Task: estimate the DFT-LDA result for ordered Al0.75Ga0.25Te (#221).
Answer: computed band gap 0.0 eV

Task: estimate the r2SCAN+rVV10 result for PbI2/SbI3 bilayer.
Answer: binding energy 8.55 meV/Å² and spacing 3.772 Å

Q: What does r2SCAN meta-GGA give for Co2 La5 Mg1 (#71)?
A: The states at the Fermi level per eV per atom of its element (La 5d) is 0.93, the states at the Fermi level per eV per atom of its element (La 4f) is 0.096 and the states at the Fermi level per eV per atom of its element (Co 3d) is 0.38.

Task: estimate the r2SCAN meta-GGA result for Dy1 Ga1 Zn1 (#194).
Answer: electrons per atom (filled shells, Dy 5d) 2.3, band centre from the Fermi level (filled shells, Dy 5d) -2.24 eV, electrons per atom (filled shells, Zn 3d) 9.9, band centre from the Fermi level (filled shells, Zn 3d) -7.50 eV, electrons per atom (filled shells, Ga 4s) 1.3 and band centre from the Fermi level (filled shells, Ga 4s) -6.66 eV